First-principles data

## Si7C (P-43m)
DFT (r2SCAN) results
mean linear thermal expansion at 300 K: 3.3 ppm/K
mean linear thermal expansion from 300 to 1000 K: 4.6 ppm/K
fully quasi harmonic thermal expansion at 300 K: 3.3 ppm/K
mean Gruneisen parameter at 300 K: 0.60
thermal pressure at 300 K: 1.1 MPa/K
zero point swelling: 0.57 % of volume

## As6 Ir7 Mg4 (Im-3m)
DFT (r2SCAN) results
mean linear thermal expansion at 300 K: 10.7 ppm/K
mean linear thermal expansion from 300 to 1000 K: 11.3 ppm/K
fully quasi harmonic thermal expansion at 300 K: 11.5 ppm/K
electrons part of thermal expansion: 0.1 ppm/K
mean Gruneisen parameter at 300 K: 2.19
thermal pressure at 300 K: 5.5 MPa/K